First-principles data

When AlB2-type NbB₂ (No. 191) is calculated with r2SCAN+rVV10, the crystal density is 6.89 g/cc, the cohesive energy per atom is 7.23 eV atom⁻¹ and the density of states at the Fermi energy is 0.33 per eV per atom. In the lab, it shows a density of 6.97 g/cm³ (hexagonal) and a cohesive energy of 7.05 eV per atom (hexagonal, atomization energy from thermochemical data at 298 K). We ran r²SCAN on KEu2F7 (Cmmm) and found that its crystal density is 4.35 g/cc. We ran r²SCAN on the strontium cobalt oxide Sr₂CoO₄ (No. 4) and found that its crystal density is 4.53 g/cc, its energy above the lowest-energy combination of other phases is 63 meV per atom and its cohesive energy per atom is 5.06 eV atom⁻¹. We ran r2SCAN+U on the cesium manganese fluoride Cs₇Mn₂F₁₁ (No. 139) and found that its crystal density is 4.71 g/cc and its energy above the lowest-energy combination of other phases is 2 meV per atom. We ran r²SCAN on W₅V₅Ge₂C₈ (No. 160) and found that its crystal density is 10.92 g/cc, its energy above the lowest-energy combination of other phases is 34 meV per atom, its cohesive energy per atom is 6.93 eV atom⁻¹ and its density of states at the Fermi energy is 0.42 per eV per atom. When NbRu2Be (Fm-3m) is calculated with r²SCAN, the crystal density is 9.34 g/cc, the cohesive energy per atom is 6.05 eV atom⁻¹ and the density of states at the Fermi energy is 0.69 per eV per atom. We ran r²SCAN on intermetallic LuMo₂Ga₄ (No. 139) and found that its crystal density is 9.31 g/cc, its energy above the lowest-energy combination of other phases is 0 meV per atom, its cohesive energy per atom is 4.23 eV atom⁻¹ and its density of states at the Fermi energy is 0.44 per eV per atom. When P₄O₆S₄ (No. 120) is calculated with r2SCAN+rVV10, the crystal density is 2.18 g/cc, the energy above the lowest-energy combination of other phases is 29 meV per atom and the cohesive energy per atom is 4.47 eV atom⁻¹. When SrPo₆Te₂ (No. 129) is calculated with r²SCAN, the crystal density is 7.96 g/cc, the energy above the lowest-energy combination of other phases is 42 meV per atom, the cohesive energy per atom is 2.58 eV atom⁻¹ and the density of states at the Fermi energy is 0.35 per eV per atom. When the sodium iodide NaI (No. 216) is calculated with r2SCAN+rVV10, the crystal density is 2.87 g/cc, the energy above the lowest-energy combination of other phases is 116 meV per atom and the cohesive energy per atom is 2.65 eV atom⁻¹. Experiment gives NaI (Fm-3m) a density of 3.67 g/cm³ (nominal density) and a cohesive energy of 507 kJ/mol. When ordered Mg₀.₂₅Hg₀.₇₅ (No. 221) is calculated with r²SCAN, the crystal density is 11.64 g/cc, the cohesive energy per atom is 0.84 eV atom⁻¹ and the density of states at the Fermi energy is 0.33 per eV per atom. We ran r2SCAN+rVV10 on the potassium silver aluminum arsenide K₂AgAlAs₂ (No. 72) and found that its crystal density is 4.07 g/cc and its cohesive energy per atom is 3.06 eV atom⁻¹. We ran r²SCAN on EuRh4BH2 (Cmmm) and found that its crystal density is 9.67 g/cc, its energy above the lowest-energy combination of other phases is 99 meV per atom, its cohesive energy per atom is 4.73 eV atom⁻¹ and its density of states at the Fermi energy is 0.71 per eV per atom. We ran r2SCAN+rVV10 on TlGeBr3 (Pna21) and found that its crystal density is 5.38 g/cc, its energy above the lowest-energy combination of other phases is 9 meV per atom and its cohesive energy per atom is 2.91 eV atom⁻¹. When the sodium tin fluoride Na₂SnF₆ (No. 136) is calculated with r²SCAN, the crystal density is 3.61 g/cc, the energy above the lowest-energy combination of other phases is -61 meV per atom and the cohesive energy per atom is 4.13 eV atom⁻¹. Experimentally, Na2SnF6 (tetragonal) has a density of 3.64 g/cm³. We ran PBE on PdP2O6 (I4122) and found that its crystal density is 1.70 g/cc, its energy above the lowest-energy combination of other phases is 58 meV per atom and its cohesive energy per atom is 4.91 eV atom⁻¹. We ran r²SCAN on ThPb₂Ge₂O₈ (No. 143) and found that its crystal density is 7.25 g/cc, its energy above the lowest-energy combination of other phases is 80 meV per atom and its cohesive energy per atom is 5.39 eV atom⁻¹. When graphite monofluoride (CF) is calculated with r2SCAN+rVV10, the crystal density is 3.20 g/cc, the energy above the lowest-energy combination of other phases is 311 meV per atom and the cohesive energy per atom is 5.26 eV atom⁻¹. Experiment gives CF (phase not stated) a density of 2.7 g/cm³. We ran r2SCAN+U on K₂Ge₂O₅ (No. 60) (non-spin-polarized) and found that its crystal density is 3.14 g/cc. When (NH4)2(Br2)Br2 (I4/mmm) is calculated with r2SCAN+rVV10, the crystal density is 2.53 g/cc, the energy above the lowest-energy combination of other phases is 23 meV per atom and the cohesive energy per atom is 2.93 eV atom⁻¹. We ran LDA on the magnesium nickel silicide MgNiSi (No. 62) and found that its crystal density is 4.54 g/cc and its density of states at the Fermi energy is 0.35 per eV per atom. When Ta2Ni3Ge (P63/mmc) is calculated with r²SCAN, the crystal density is 12.80 g/cc, the cohesive energy per atom is 5.99 eV atom⁻¹ and the density of states at the Fermi energy is 0.512 per eV per atom. We ran r2SCAN+rVV10 on Ba3Sn2O6(OH)2 (P1) and found that its crystal density is 6.30 g/cc, its energy above the lowest-energy combination of other phases is 48 meV per atom and its cohesive energy per atom is 5.06 eV atom⁻¹. We ran r2SCAN+D4 on HgLuSeBr (No. 63) and found that its crystal density is 7.08 g/cc.